* Nb3ZrScC3N2 in R3m, spin-orbit: if heavy: anisotropic Eliashberg theory in r2SCAN anisotropic Eliashberg Tc (r2SCAN, with any spin-orbit correction) 15.7 K
* MnScSi in P-62m: r²SCAN average phonon frequency of the Sc atoms 207 cm^-1, average phonon frequency of the Mn atoms 185 cm^-1, average phonon frequency of the Si atoms 287 cm^-1